First-principles data

Formula; Space group; System; Theory; Lattice thermal conductivity within one 100 nm grain (a) [W/(m K)]; Lattice thermal conductivity within one 100 nm grain (b) [W/(m K)]; Lattice thermal conductivity within one 100 nm grain (c) [W/(m K)]
rhombohedral PdTiF6; R-3; at 300 K; r2SCAN; 3.2; 3.2; 4.3
rhombohedral NiGe(BO3)2; R-3; at 300 K; r2SCAN+U; 14; 14; 9.3
monoclinic Ba3Sc2Bi4; C2/m; at 300 K; r2SCAN+rVV10; 0.63; 1.3; 0.57
rhombohedral AuInS2; R-3m; at 300 K; r2SCAN; 3.6; 3.6; 8.7
orthorhombic Sr2Mn2O4Se; Pnma; at 300 K; r2SCAN; 2.9; 2.3; 1.7
monoclinic Zn2WO4; C2/c; at 300 K; r2SCAN+U; 1.4; 0.82; 1.9
triclinic MnVO(PO4); P-1; at 300 K; r2SCAN+U; 5.3; 4.6; 4.0
trigonal FePdSbO6; P-31c; at 600 K; r2SCAN+U; 4.8; 4.8; 4.0
monoclinic Na2ZnGeO4; Pc; at 300 K; r2SCAN; 4.4; 3.2; 4.7
tetragonal AgIn5Se4S4; P-42m; at 300 K; r2SCAN+rVV10; 1.6; 1.6; 0.52
orthorhombic Sr5Sn2As6; Pbam; at 300 K; r2SCAN+rVV10; 0.96; 0.96; 2.3
orthorhombic SrVO3Cl; Pnma; at 600 K; r2SCAN; 0.81; 2.7; 0.86
tetragonal Ba2SnO2Se2; I4/mmm; at 300 K; r2SCAN; 3.7; 3.7; 0.70
tetragonal ZnIn2SnSb4; I-42m; at 600 K; r2SCAN+rVV10; 2.5; 2.5; 2.4
orthorhombic BaGdAgS3; Cmcm; at 600 K; r2SCAN+rVV10; 1.2; 0.61; 0.79
rhombohedral MgPtF6; R-3; at 300 K; r2SCAN; 6.4; 6.4; 8.6
α-Mg2V2O7; -; at 600 K; r2SCAN; 2.9; 3.1; 2.7
tetragonal Cu2MgO4; I41/amd; at 300 K; r2SCAN; 24; 24; 3.0
monoclinic CuV(PO4)2; P21/m; at 600 K; r2SCAN; 2.1; 3.2; 2.7
trigonal Na2BaMg(PO4)2; P-3; at 300 K; r2SCAN; 1.8; 1.8; 1.5
AcBr3; P63/m; at 600 K; r2SCAN+rVV10; 0.60; 0.60; 1.1
Cu2ZnSiSe4; Pmn21; at 600 K; r2SCAN; 1.4; 1.1; 1.4
orthorhombic Ca3SbP; Pnma; at 600 K; r2SCAN+rVV10; 0.71; 0.83; 0.69
Sr2TeSe; R-3m; at 600 K; r2SCAN+rVV10; 2.8; 2.8; 3.1